Computed values

1. rhombohedral GaBSb2 (R3m, No. 160): r²SCAN volume of the unit cell (hexagonal axes, 12 atoms) 280.4 Å³
2. trigonal Sr3Ga4O6S3 (P312, No. 149): r2SCANh unit cell volume 297.4 Å³, number of atoms in the cell 16
3. hexagonal AcPt2In (P63/mmc, No. 194): r²SCAN unit cell volume 190.0 Å³, number of formula units Z 2
4. orthorhombic K2Na2MgZn3P4 (Fmm2, No. 42): r²SCAN cell volume 1038 Å³, number of atoms in the cell 48
5. Ac3Tc2O10 (C2/m): r²SCAN unit-cell volume (30 atoms) 423.6 Å³, volume per atom 14.12 Å³
6. hexagonal calcium hydride: PET-MAD-S 1.6 (machine-learned potential) unit cell volume (6 atoms) 66.43 Å³, volume per atom 11.07 Å³
7. Ca6In2O (Fm-3m): HSE06 unit cell volume 1003 Å³, number of formula units Z 4, volume per atom 27.87 Å³
8. CsAgPuTe3 (Cmcm): r2SCAN+rVV10 cell volume V (Z = 4) 855.4 Å³
9. tetragonal KBa3Hf2TaO10 (P4/mmm, No. 123): r²SCAN unit cell volume (34 atoms) 513.7 Å³, volume per atom 15.11 Å³
10. Y2HfP3 (P-3m1): PET-OMAD-S (machine-learned potential) cell volume (Z = 1) 121.0 Å³
11. Mg2TiO4 (Pbam): PBEsol unit-cell volume (Z = 2) 142.4 Å³
12. monoclinic Pd5Ge (C2/m, No. 12): BEEF-vdW volume of the unit cell 188.4 Å³, number of atoms in the cell 12, volume per atom 15.70 Å³
13. GeC7 (P-43m): PBEsol cell volume (8 atoms) 56.66 Å³
14. ilmenite sodium antimonate (R-3, No. 148): PBE cell volume (hexagonal axes) 408.4 Å³, number of formula units Z 6
15. tetragonal TiIrRhIn (I-4m2, No. 119): LDA unit cell volume (8 atoms) 120.4 Å³
16. orthorhombic TaAsSe (Immm, No. 71): HSE06 cell volume V (12 atoms) 223.4 Å³, volume per atom 18.62 Å³
17. trigonal Mo2SeTe3 (P3m1, No. 156): rev-vdW-DF2 cell volume (6 atoms) 144.3 Å³
18. tetragonal NaBaPO4 (I-4, No. 82): PBE volume of the unit cell (14 atoms) 225.5 Å³, volume per atom 16.11 Å³
19. tetragonal Pb5SSe2Te2 (I4mm, No. 107): vdW-DF-C09 volume of the conventional unit cell (20 atoms) 613.8 Å³
20. hexagonal PtAg5 (P-62m, No. 189): EAM (force field) volume of the conventional unit cell (Z = 1) 98.01 Å³
21. C8H8Br4 (P21/c): rVV10 unit cell volume (Z = 2) 518.9 Å³
22. SiGe7 (P-43m): Tersoff (force field) volume of the conventional unit cell 178.2 Å³, number of formula units Z 1, volume per atom 22.28 Å³
23. orthorhombic Zr6RuPt2Si6 (Immm, No. 71): PBEsol unit-cell volume (Z = 2) 496.9 Å³
24. VRu2Ga (Fm-3m): HISS conventional cell volume (16 atoms) 208.0 Å³
25. monoclinic CsKO (C2/m, No. 12): r²SCAN (remark: doubtful: it relaxed to a cell whose proportions differ from the given one's by over 8%) unit cell volume 360.7 Å³, number of formula units Z 4
26. tetragonal FeCo2Pd (P4mm, No. 99): r²SCAN (remark: doubtful: it relaxed to a cell whose proportions differ from the given one's by over 8%) cell volume V 49.31 Å³, number of formula units Z 1
27. orthorhombic Ag3Sb (Pmmn, No. 59): r²SCAN unit cell volume 155.7 Å³, number of formula units Z 2
28. tetragonal BaAl2SnO6 (P4/mmm, No. 123): PET-OMat-S (machine-learned potential) volume of the unit cell 111.5 Å³, number of atoms in the cell 10, volume per atom 11.15 Å³
29. tetragonal Ti3ReCu (I4mm, No. 107): r²SCAN volume of the conventional unit cell 151.7 Å³, number of formula units Z 2, volume per atom 15.17 Å³
30. trigonal GeGaSbSe (P3m1, No. 156): PET-OMAD-S+D3(BJ) (machine-learned potential) (remark: doubtful: it relaxed to a cell whose proportions differ from the given one's by over 8%) cell volume 99.28 Å³, number of atoms in the cell 4
31. orthorhombic Y2Se (Cmcm, No. 63): r2SCAN+rVV10 unit cell volume (12 atoms) 331.3 Å³, volume per atom 27.61 Å³
32. C6H6N2S (P21/c): r2SCAN+rVV10 volume of the unit cell (Z = 4) 617.4 Å³